First-principles data

* cesium tungstate (Cs2WO4) (space group Pnma, orthorhombic): DFT-r2SCAN heat capacity Cv at 50 K 75.6 J/(mol K), heat capacity Cv at 100 K 102.2 J/(mol K), heat capacity Cv at 200 K 128.1 J/(mol K), heat capacity Cv at 298 K 142.8 J/(mol K), heat capacity Cv at 600 K 162.4 J/(mol K), heat capacity Cv at 1000 K 170.1 J/(mol K)
* GaZrMoO6 (space group P42nm): r2SCAN+U heat capacity Cv at 50 K 19.8 J/(mol K), heat capacity Cv at 100 K 63.0 J/(mol K), heat capacity Cv at 200 K 132.3 J/(mol K), heat capacity Cv at 298 K 169.2 J/(mol K), heat capacity Cv at 600 K 207.0 J/(mol K), heat capacity Cv at 1000 K 217.8 J/(mol K)
* NiMnTi2O6 (space group R3, rhombohedral): r2SCAN+U heat capacity Cv at 50 K 16 J/(mol K), heat capacity Cv at 100 K 65 J/(mol K), heat capacity Cv at 200 K 147 J/(mol K), heat capacity Cv at 298 K 189 J/(mol K), heat capacity Cv at 600 K 231 J/(mol K), heat capacity Cv at 1000 K 242 J/(mol K)
* BaNi3FeO8 (space group C2/m, monoclinic): r2SCAN+U heat capacity Cv at 50 K 31 J/(mol K), heat capacity Cv at 100 K 77 J/(mol K), heat capacity Cv at 200 K 174 J/(mol K), heat capacity Cv at 298 K 235 J/(mol K), heat capacity Cv at 600 K 296 J/(mol K), heat capacity Cv at 1000 K 315 J/(mol K)
* TaNiB2 (space group Pnma, orthorhombic): DFT-r2SCAN heat capacity Cv at 50 K 9.2 J/(mol K), heat capacity Cv at 100 K 28.8 J/(mol K), heat capacity Cv at 200 K 55.2 J/(mol K), heat capacity Cv at 298 K 72.0 J/(mol K), heat capacity Cv at 600 K 90.8 J/(mol K), heat capacity Cv at 1000 K 96.4 J/(mol K)
* (H3O)(HF)3F (space group P-1, triclinic): r2SCAN+rVV10 heat capacity Cv at 50 K 40 J/(mol K), heat capacity Cv at 100 K 73 J/(mol K), heat capacity Cv at 200 K 108 J/(mol K), heat capacity Cv at 298 K 134 J/(mol K), heat capacity Cv at 600 K 185 J/(mol K), heat capacity Cv at 1000 K 220 J/(mol K)
* PbSb2O6-type strontium metaantimonate (SrSb2O6): DFT-r2SCAN heat capacity Cv at 50 K 28.8 J/(mol K), heat capacity Cv at 100 K 68.4 J/(mol K), heat capacity Cv at 200 K 129.6 J/(mol K), heat capacity Cv at 298 K 166.5 J/(mol K), heat capacity Cv at 600 K 206.1 J/(mol K), heat capacity Cv at 1000 K 217.8 J/(mol K)
* monoclinic ferric arsenate (FeAsO4): r2SCAN+U heat capacity Cv at 50 K 16.2 J/(mol K), heat capacity Cv at 100 K 45.6 J/(mol K), heat capacity Cv at 200 K 85.8 J/(mol K), heat capacity Cv at 298 K 108.0 J/(mol K), heat capacity Cv at 600 K 135.0 J/(mol K), heat capacity Cv at 1000 K 144.0 J/(mol K) [experimental value: FeAsO4 (phase not stated): heat capacity = 117.05 J/(mol K) (298 K)]
* Nd4MnOSe6 (space group P63mc, hexagonal): DFT-r2SCAN heat capacity Cv at 50 K 118 J/(mol K), heat capacity Cv at 100 K 214 J/(mol K), heat capacity Cv at 200 K 269 J/(mol K), heat capacity Cv at 298 K 284 J/(mol K), heat capacity Cv at 600 K 295 J/(mol K), heat capacity Cv at 1000 K 298 J/(mol K)
* lithium triniobate (LiNb3O8) (space group Cm, monoclinic): DFT-r2SCAN heat capacity Cv at 50 K 32 J/(mol K), heat capacity Cv at 100 K 95 J/(mol K), heat capacity Cv at 200 K 181 J/(mol K), heat capacity Cv at 298 K 226 J/(mol K), heat capacity Cv at 600 K 275 J/(mol K), heat capacity Cv at 1000 K 289 J/(mol K)
* YPt4In4 (space group P63/mmc, hexagonal): DFT-r2SCAN heat capacity Cv at 50 K 107.1 J/(mol K), heat capacity Cv at 100 K 178.2 J/(mol K), heat capacity Cv at 200 K 210.6 J/(mol K), heat capacity Cv at 298 K 218.7 J/(mol K), heat capacity Cv at 600 K 223.2 J/(mol K), heat capacity Cv at 1000 K 224.1 J/(mol K)
* IrAsTe (space group P213): DFT-r2SCAN heat capacity Cv at 50 K 16.8 J/(mol K), heat capacity Cv at 100 K 45.0 J/(mol K), heat capacity Cv at 200 K 64.8 J/(mol K), heat capacity Cv at 298 K 70.2 J/(mol K), heat capacity Cv at 600 K 73.5 J/(mol K), heat capacity Cv at 1000 K 74.4 J/(mol K)